Calculated properties

Q: What does mBEEF give for GaAl5Sb3As3 (P3m1)?
A: The unit cell volume (12 atoms) is 312.9 Å³.

Q: What does AM05 give for Na2Ga2TeSe3 (C2)?
A: The unit cell volume is 453.3 Å³ and the number of formula units Z is 2.

Q: What does PBEsol give for Sn2HfRuO6 (I4/m)?
A: The volume of the unit cell (Z = 2) is 251.6 Å³.

Task: estimate the r²SCAN result for lautite (CuAsS).
Answer: volume of the unit cell (Z = 4) 231.2 Å³

Q: What does r2SCAN+rVV10 give for ZnAlSiSb3 (Cm)?
A: The volume of the conventional unit cell is 334.3 Å³ and the number of atoms in the cell is 12.

Q: What does PBEsol give for Hf2TiSiO8 (I-4m2)?
A: The cell volume V is 272.0 Å³ and the number of formula units Z is 2.

Task: estimate the PBEsol result for wolframite-type FeMoO4.
Answer: volume of the conventional unit cell 126.4 Å³ and number of atoms in the cell 12

Q: What does PET-OMAD-S (machine-learned potential) give for Ba3CdF8 (Pm-3m)?
A: The cell volume V (Z = 1) is 212.0 Å³ and the volume per atom is 17.67 Å³.

Q: What does r²SCAN give for Lu12Ni2In3 (I4/mmm)?
A: The cell volume (Z = 2) is 857.5 Å³ and the volume per atom is 25.22 Å³.

Task: estimate the r²SCAN result for YC6 (R-3m).
Answer: cell volume (hexagonal axes) 214.9 Å³ and number of atoms in the cell 21

Q: What does HSE06 give for Cu2ScGaO4 (P2/m)?
A: The conventional cell volume (8 atoms) is 95.20 Å³.

Q: What does r2SCAN+rVV10 give for C14H12O2 (P-1)?
A: The volume of the unit cell (56 atoms) is 532.0 Å³ and the volume per atom is 9.500 Å³.

Task: estimate the MACE-MPA-0 (machine-learned potential) result for Sr4Al2Ge2AsP (Pm).
Answer: unit-cell volume 294.8 Å³ and number of formula units Z 1

Task: estimate the PBE result for La3CoBr3 (Pm-3m).
Answer: volume of the conventional unit cell 220.3 Å³, number of formula units Z 1 and volume per atom 31.47 Å³

Q: What does EAM (force field) give for NiAu4Cu3 (Pmmm) (remark: doubtful: it relaxed to a cell whose proportions differ from the given one's by over 8%)?
A: The cell volume V (8 atoms) is 114.4 Å³.

Q: What does r²SCAN give for Li2MgSn2 (I4/mmm)?
A: The unit cell volume (Z = 2) is 204.8 Å³ and the volume per atom is 20.48 Å³.

Q: What does vdW-DF-cx give for Y2AsI2 (R-3m)?
A: The volume of the conventional unit cell (hexagonal axes, Z = 3) is 460.7 Å³.

Task: estimate the r²SCAN result for MgV2O5 (Cmcm).
Answer: unit cell volume 352.9 Å³, number of atoms in the cell 32 and volume per atom 11.03 Å³

Q: What does HSE06 give for NiPd3Si8 (Pm-3m)?
A: The volume of the unit cell (12 atoms) is 182.0 Å³.

Task: estimate the PET-MAD-S 1.6 (machine-learned potential) result for YAsO3 (R3m).
Answer: cell volume V (hexagonal axes, Z = 3) 261.6 Å³

Task: estimate the LDA result for PtSSe (P3m1).
Answer: unit-cell volume (Z = 2) 115.5 Å³

Q: What does LDA give for HfRh2Co (P4/mmm) (remark: doubtful: it relaxed to a cell whose proportions differ from the given one's by over 8%)?
A: The unit cell volume is 54.42 Å³ and the number of formula units Z is 1.

Task: estimate the optB88-vdW result for InPO3 (R3m).
Answer: volume of the unit cell (hexagonal axes, Z = 3) 183.1 Å³ and volume per atom 12.21 Å³

Q: What does r2SCAN+rVV10 give for K2CaSnBr6 (R3)?
A: The volume of the conventional unit cell (hexagonal axes) is 1053 Å³ and the number of atoms in the cell is 30.

Q: What does PET-OMat-S (machine-learned potential) give for Au2ZnGeTe4 (I-4)?
A: The conventional cell volume (16 atoms) is 495.8 Å³.

Q: What does HSE06+D3 give for H5NCl2 (Imm2)?
A: The conventional cell volume (16 atoms) is 222.8 Å³.

Task: estimate the r2SCAN+rVV10 result for AlCrO4F (P4122).
Answer: unit cell volume 339.4 Å³, number of formula units Z 4 and volume per atom 12.12 Å³

Task: estimate the r²SCAN result for Ir2CuB (Cmcm).
Answer: unit-cell volume 189.0 Å³, number of atoms in the cell 16 and volume per atom 11.81 Å³

Q: What does r²SCAN give for ordered Ta0.5Nb0.5C (P3m1)?
A: The unit-cell volume is 134.1 Å³, the number of atoms in the cell is 12 and the volume per atom is 11.17 Å³.

Task: estimate the rev-vdW-DF2 result for Zr2VS4Te2 (Cm).
Answer: unit cell volume (18 atoms) 437.9 Å³

Q: What does mBEEF give for K2AgCuTe2 (P-6m2)?
A: The unit cell volume (6 atoms) is 185.2 Å³ and the volume per atom is 30.87 Å³.

Task: estimate the r²SCAN result for KN3 (P4/mmm).
Answer: volume of the conventional unit cell 68.88 Å³, number of formula units Z 1 and volume per atom 17.22 Å³